Simulation summary

r2SCAN meta-GGA run on LiInTiO₄ in Imma finished: density = 4.68 g/cm^3, E_compound − E_competing phases = 94 meV/atom, E_coh = 5.37 eV/atom
r2SCAN+rVV10 run on HCl in P6₃/m finished: magnetic moment per atom = 0.00 μB per atom